First-principles data

Ba$_4$HfO$_6$ in #167, (01$\bar{1}$2) surface, top layer O, then Ba and HfO and, on the other side, top layer O, then 2 Ba, O, O, Ba and O by DFT (r2SCAN) → average surface energy 0.93 J/m², energy separation of unfilled surface states below the conduction-band bottom 1.51 eV, mean direction-averaged surface stress (tensile positive) -0.2 N/m
BiH$_4$Cl in #11 by r2SCAN+rVV10 shifted to the HSE06 gap → calculated absorption onset relative to the band gap 0.04 eV, ideal solar cell efficiency for a 0.5 μm thick absorber with direct absorption only 24.7 %
ZrW$_3$Si$_2$ in #42 by hybrid DFT (HSE06) → calculated E$_{gap}$ 0.00 eV
MgPt$_3$O$_6$ in #65 by DFT (r2SCAN) → hole eff. mass (c direction) 0.27 m_e, effective mass of holes in the b direction 30 m_e, a-axis hole effective mass 43 m_e
Ba$_2$AuGe$_3$ in #187 by DFT (r2SCAN) → real part of the relative permittivity at 633 nm -3.1, optical dielectric constant (imaginary part, 633 nm) 14
Ba$_2$CuMgSb$_2$F$_{14}$ in #2 by DFT (r2SCAN) → net magnetic moment μ 0.05 μB per atom
Sr2Ni5Cu5 in Pmmm by DFT (r2SCAN) → elastic stiffness constant C$_{11}$ 221 GPa, elastic stiffness constant C$_{12}$ 83.1 GPa, elastic stiffness constant C$_{13}$ 70.5 GPa, elastic stiffness constant C$_{22}$ 171 GPa, elastic stiffness constant C$_{23}$ 77.6 GPa, elastic stiffness constant C$_{33}$ 165 GPa
X1-yttrium orthosilicate, missing O atom ($\mathrm{V_{O}}$), 4e (0.29, 0.07, 0.34) by hybrid DFT (HSE06) → trap level E$_t$ − E$_v$ (2+/0) 3.67 eV, trap depth E$_c$ − E$_t$ (2+/0) 2.85 eV, trap level E$_t$ − E$_v$ (0/−) 5.95 eV, trap depth E$_c$ − E$_t$ (0/−) 0.57 eV, trap level E$_t$ − E$_v$ (−/2−) 6.15 eV, trap depth E$_c$ − E$_t$ (−/2−) 0.36 eV
Cu$_4$HgF$_{12}$ in #71 by DFT (r2SCAN) → 3d orbital population per Cu atom (occupied states) 8.9, centroid of the occupied Cu 3d PDOS (E$_F$ = 0) -3.51 eV, 5d orbital population per Hg atom (occupied states) 9.9, centroid of the occupied Hg 5d PDOS (E$_F$ = 0) -5.13 eV, 2p orbital population per F atom (occupied states) 5.7, centroid of the occupied F 2p PDOS (E$_F$ = 0) -3.95 eV
Zr5ZnAs3 in P63/mcm by DFT (r2SCAN) → absorption cross section per unit volume of a small sphere in water from 400 to 700 nm 16 μm²/μm³, absorption cross section per unit volume of a small sphere in water from 700 to 1350 nm 4.5 μm²/μm³
SrYCuSe$_3$ in #63 by DFT (r2SCAN) → mean net atomic charge of Sr from Bader analysis 1.54 e, mean net atomic charge of Y from Bader analysis 1.95 e, mean net atomic charge of Cu from Bader analysis 0.28 e, mean net atomic charge of Se from Bader analysis -1.26 e
MgSiAsP in #24, Tm substitutional on Mg ($\mathrm{Tm_{Mg}}$), under the most favorable growth conditions for the defect by r2SCAN with HSE06 band edges → ΔE$_f$(q = +1) with the Fermi energy at the VBM 0.65 eV, ΔE$_f$(q = 0) with the Fermi energy at the VBM 2.50 eV, ΔE$_f$(q = -1) with the Fermi energy at the VBM 4.75 eV
B3 beryllium sulfide, geometry optimized with r2SCAN by G0W0 and the Bethe-Salpeter equation, for the lowest exciton, which may be dark or indirect (remark: estimated for the indirect exciton, with the direct one at 7.22 eV) → calculated optical gap 4.49 eV [experiment: band gap = 5.5 eV]
CdHfBr$_6$ in #163 by hybrid DFT (HSE06) → calculated E$_{gap}$ 4.01 eV
MgZrN$_2$ in #166, (10$\bar{1}$4) surface by DFT (r2SCAN) → valence band maximum below the vacuum level 4.19 eV
Nb2VFe in P4/mmm by DFT (r2SCAN) → nearest-neighbour Nb–Fe distance 2.69 Å, nearest-neighbour Nb–V distance 2.69 Å
K4U5O15(TeO3)2 in P-1 by r2SCAN with spin–orbit coupling → band gap E$_g$ including spin-orbit coupling (r2SCAN) 1.71 eV
BaMn$_2$Sn$_2$ in #139 by DFT (r2SCAN) → maximum local spin magnetic moment μ$_{spin}$ within a sphere 4.15 μB
Ga$_2$P$_3$O$_9$F$_3$ in #176, T = 300 K by DFT (r2SCAN) → median group speed of heat-conducting phonon modes 2.7 km s⁻¹
Ba$_3$Sr$_3$Sb$_2$N$_2$ in #194, La substitutional on Ba ($\mathrm{La_{Ba}}$) by hybrid DFT (HSE06) → trap level E$_t$ − E$_v$ (+/0) 1.34 eV, trap depth E$_c$ − E$_t$ (+/0) 0.00 eV
Ge$_5$Si$_5$C$_4$ in #160 by MACE-MPA-0 (machine-learned potential) → volume per atom 15.4 Å³/atom
hexagonal Co(0001)/cubic InP(110) interface by r2SCAN+rVV10 (remark: this method failed a lab check: work of separation) → work of separation 2.06 J/m²
C$_{14}$H$_{14}$AgClN$_4$O$_6$ in #15 by r2SCAN+rVV10 → mean net atomic charge of Ag from Bader analysis 0.65 e, mean net atomic charge of C from Bader analysis 0.42 e, mean net atomic charge of O from Bader analysis -1.12 e, mean net atomic charge of N from Bader analysis -1.31 e, mean net atomic charge of H from Bader analysis 0.15 e, mean net atomic charge of Cl from Bader analysis 3.30 e
NaHgRhF6 in P-31c by DFT (r2SCAN) → volume per atom 13.8 Å³/atom